First-principles data

According to r2SCAN meta-GGA, CoRh4Al5 (P4/mmm, no. 123) has an interband part of Im ε(ω) at a photon energy of 0.5 eV of 30, an interband part of Im ε(ω) at a photon energy of 0.75 eV of 27, an interband part of Im ε(ω) at a photon energy of 1 eV of 25, an interband part of Im ε(ω) at a photon energy of 1.25 eV of 23, an interband part of Im ε(ω) at a photon energy of 1.5 eV of 19 and an interband part of Im ε(ω) at a photon energy of 2 eV of 15.
At the r2SCAN meta-GGA level, SrNb3S6 (P63/mcm, no. 193) shows an interband part of Im ε(ω) at a photon energy of 3 eV of 8.5 and an interband part of Im ε(ω) at a photon energy of 5 eV of 10.